Computed values

Sr3GeO5 in P-43m was studied in DFT (r2SCAN), where its effective mass of electrons equals 0.41 m_e. Within r2SCAN+rVV10, Ag5BiTe4 in Pmmn, no. 59 is found to have an effective mass of electrons of 0.17 m_e. Within DFT (r2SCAN), BaBi2O6 in P-31m, no. 162 is found to have an effective mass of electrons of 0.46 m_e. Sr2PbSnSe4 in P2/m, no. 10 was studied in r2SCAN+rVV10, where its effective mass of electrons equals 0.26 m_e.